Simulation summary

GeO₂(011̄1) (P3₁21)/Te(101̄0) (P3₁21) heterointerface, fit 2 by r2SCAN+rVV10 with HSE06 band edges -> ΔEv (GeO₂ relative to Te) -4.16 eV, ΔEc (GeO₂ relative to Te) 0.865 eV
Pnnm CaCl2(010) on I4/mcm Ba3SiO5(112) by r2SCAN+rVV10 with HSE06 band edges -> ΔEv (CaCl₂ relative to Ba₃SiO₅) -2.89 eV, ΔEc (CaCl₂ relative to Ba₃SiO₅) -0.783 eV
I-42d ZnGeP2(100) on F-43m AlP(100), fit 2 by r2SCAN+rVV10 with dielectric-dependent hybrid r2SCAN band edges (remark: not checked against measurements) -> ΔEv (ZnGeP₂ relative to AlP) 0.83 eV, ΔEc (ZnGeP₂ relative to AlP) 0.16 eV
Ibam Ba2ZnBi2(110) on P-3m1 SrMg2As2(10-11) by r2SCAN+rVV10 with HSE06 band edges -> ΔEv (Ba₂ZnBi₂ relative to SrMg₂As₂) 1.50 eV, ΔEc (Ba₂ZnBi₂ relative to SrMg₂As₂) -0.33 eV
CoCr₂O₄(111) (Fd3̄m)/WSe₂(0001) (P6₃/mmc) heterointerface by r2SCAN+rVV10 with HSE06 band edges -> ΔEv (CoCr₂O₄ relative to WSe₂) -1.07 eV, ΔEc (CoCr₂O₄ relative to WSe₂) 1.37 eV
LiF(100) (Fm3̄m)/PrScO₃(101) (Pnma) heterointerface, fit 2 by r2SCAN+rVV10 with HSE06 band edges (remark: 4f levels left out) -> ΔEv (LiF relative to PrScO₃) -3.56 eV, ΔEc (LiF relative to PrScO₃) 2.22 eV
KI(100) (Fm3̄m)/K₃AuO(110) (Pm3̄m) heterointerface by r2SCAN+rVV10 with HSE06 band edges -> ΔEv (KI relative to K₃AuO) -2.11 eV, ΔEc (KI relative to K₃AuO) 1.20 eV
RbN₃(101) (I4/mcm)/SnO₂(100) (P4₂/mnm) heterointerface by r2SCAN+rVV10 with HSE06 band edges -> ΔEv (RbN₃ relative to SnO₂) 1.68 eV, ΔEc (RbN₃ relative to SnO₂) 4.38 eV
BP(110) (F4̄3m)/ZnSnO₃(112̄0) (R3c) heterointerface by r2SCAN+rVV10 with HSE06 band edges -> ΔEv (BP relative to ZnSnO₃) 2.73 eV, ΔEc (BP relative to ZnSnO₃) 1.54 eV
ZnSe(110) (F4̄3m)/CuGaSe₂(110) (I4̄2d) heterointerface by r2SCAN+rVV10 with dielectric-dependent hybrid r2SCAN band edges -> ΔEv (ZnSe relative to CuGaSe₂) -1.02 eV; vs observed: the interface of ZnSe with CuGaSe2: valence band offset = 0.6 eV (in size, core-level XPS)
PbF₂(111) (Fm3̄m)/ThOTe(001) (P4/nmm) heterointerface by r2SCAN+rVV10 with HSE06 band edges -> ΔEv (PbF₂ relative to ThOTe) -3.11 eV
R-3 La4Ti3O12(0001) on R3m MoS2(0001) by r2SCAN+rVV10 with HSE06 band edges -> ΔEv (La₄Ti₃O₁₂ relative to MoS₂) -0.687 eV, ΔEc (La₄Ti₃O₁₂ relative to MoS₂) 2.40 eV
P63mc BeO(0001)A on Pnma LaGaO3(110) by r2SCAN+rVV10 with HSE06 band edges -> ΔEv (BeO relative to LaGaO₃) -3.48 eV, ΔEc (BeO relative to LaGaO₃) 0.615 eV
KCuO₂(110) (Cmcm)/B₆P(011̄2) (R3̄m) heterointerface by r2SCAN+rVV10 with HSE06 band edges -> ΔEv (KCuO₂ relative to B₆P) -2.06 eV, ΔEc (KCuO₂ relative to B₆P) -2.32 eV
Sc₂O₂S(0001) (P6₃/mmc)/Bi₂Se₃(0001) (R3̄m) heterointerface by r2SCAN+rVV10 with HSE06 band edges -> ΔEv (Sc₂O₂S relative to Bi₂Se₃) -0.191 eV, ΔEc (Sc₂O₂S relative to Bi₂Se₃) 2.83 eV
CuAlO₂(112̄0) (P6₃/mmc)/AlGaN₂(100) (Pmc2₁) [wurtzite (11-20)] heterointerface by r2SCAN+rVV10 with HSE06 band edges -> ΔEv (CuAlO₂ relative to AlGaN₂) 0.816 eV, ΔEc (CuAlO₂ relative to AlGaN₂) -0.0698 eV
Ag₂ZnSnS₄(103) (I4̄2m)/BaAl₂Te₄(100) (P4/nbm) heterointerface by r2SCAN+rVV10 with HSE06 band edges -> ΔEv (Ag₂ZnSnS₄ relative to BaAl₂Te₄) 0.38 eV, ΔEc (Ag₂ZnSnS₄ relative to BaAl₂Te₄) -0.30 eV
F-43m GaN(110) on P21/c LaTaO4(100) by r2SCAN+rVV10 with HSE06 band edges -> ΔEv (GaN relative to LaTaO₄) 1.57 eV, ΔEc (GaN relative to LaTaO₄) -0.43 eV
TiS₂(0001) (P3̄m1)/NaMgAs(001) (P4/nmm) heterointerface by r2SCAN+rVV10 with HSE06 band edges -> ΔEv (TiS₂ relative to NaMgAs) -0.329 eV, ΔEc (TiS₂ relative to NaMgAs) -1.47 eV
Cu₂O(110) (Pn3̄m)/ZnAl₂O₄(110) (Fd3̄m) heterointerface by r2SCAN+rVV10 with HSE06 band edges -> ΔEv (Cu₂O relative to ZnAl₂O₄) 2.82 eV, ΔEc (Cu₂O relative to ZnAl₂O₄) -1.27 eV
FeAs₂(010) (Pnnm)/ZrO₂(100) (P4₂/nmc) heterointerface by r2SCAN+rVV10 with HSE06 band edges -> ΔEv (FeAs₂ relative to ZrO₂) 3.26 eV, ΔEc (FeAs₂ relative to ZrO₂) -1.11 eV
BaCO₃(100) (Pnma)/InSb(111)A (F4̄3m) heterointerface by r2SCAN+rVV10 with HSE06 band edges -> ΔEv (BaCO₃ relative to InSb) -3.09 eV, ΔEc (BaCO₃ relative to InSb) 3.08 eV
Sr₃P₂O₈(011̄5) (R3̄m)/CuGaSe₂(103) (I4̄2d) heterointerface by r2SCAN+rVV10 with HSE06 band edges -> ΔEv (Sr₃P₂O₈ relative to CuGaSe₂) -3.66 eV, ΔEc (Sr₃P₂O₈ relative to CuGaSe₂) 2.52 eV
NiO(100) (Fm3̄m)/AgAlS₂(101) (I4̄2d) heterointerface by r2SCAN+rVV10 with HSE06 band edges -> ΔEv (NiO relative to AgAlS₂) -0.84 eV, ΔEc (NiO relative to AgAlS₂) 0.60 eV